Computed values

Task: estimate the HSE06 result for triclinic Ca2Mn(BO3)2 (space group P-1, #2).
Answer: calculated band gap 4.7 eV

In experiments on HfTiO4 (orthorhombic, Pbcn), the optical gap is 3.42 eV (film, as deposited, indirect allowed transition, XPS Hf:Ti 0.48:0.52, optical absorption).
Task: estimate the PBE0 result for tetragonal HfTiO4 (space group I4_1md, #109).
Answer: calculated band gap 4.8 eV